Simulation summary

1. Sr3AlSb3 (Cmce), Al(Sb) defect, site 8f at 0 0.21 0.39: r2SCAN+rVV10 with HSE06 band edges zero phonon line (electron capture at charge 0) 0.55 eV, relaxation energy (electron capture at charge 0) 0.28 eV, mean phonon energy (electron capture at charge 0) 18 meV, lower bound on the Huang Rhys factor (electron capture at charge 0) 15.9, classical barrier to nonradiative capture (electron capture at charge 0) 0.07 eV
2. ZnO, Vac(Zn) defect: HSE06 zero phonon line (electron capture at charge -1) 1.47 eV, relaxation energy (electron capture at charge -1) 0.56 eV, mean phonon energy (electron capture at charge -1) 50 meV, lower bound on the Huang Rhys factor (electron capture at charge -1) 11.0, classical barrier to nonradiative capture (electron capture at charge -1) 0.38 eV, emission peak if radiative (electron capture at charge -1) 0.92 eV
3. Te2O3F2 (P-1), F(O) defect, site 2i at 0.14 0.68 0.07: r2SCAN+rVV10 with HSE06 band edges (remark: further charges may be stable) zero phonon line (hole capture at charge -1) 3.23 eV, relaxation energy (hole capture at charge -1) 1.76 eV, mean phonon energy (hole capture at charge -1) 35 meV, lower bound on the Huang Rhys factor (hole capture at charge -1) 50.3, classical barrier to nonradiative capture (hole capture at charge -1) 0.31 eV, emission peak if radiative (hole capture at charge -1) 1.47 eV
4. MgBeSe2 (I-42d), Vac(Be) defect: r2SCAN with HSE06 band edges zero phonon line (electron capture at charge -1) 1.77 eV, relaxation energy (electron capture at charge -1) 0.45 eV, mean phonon energy (electron capture at charge -1) 39 meV, lower bound on the Huang Rhys factor (electron capture at charge -1) 11.7, classical barrier to nonradiative capture (electron capture at charge -1) 0.96 eV, emission peak if radiative (electron capture at charge -1) 1.32 eV